Calculations on Mg4CuIn (space group C2/c) with DFT (PBEsol) yield a volume of the unit cell of 491.9 Å³ and a number of atoms in the cell of 24.
Calculations on intermetallic Nb<sub>3</sub>W<sub>2</sub>Mo<sub>3</sub> (space group #71) with DFT (r2SCAN) yield a unit cell volume of 263.7 Å³, a number of formula units Z of 2 and a volume per atom of 16.48 Å³.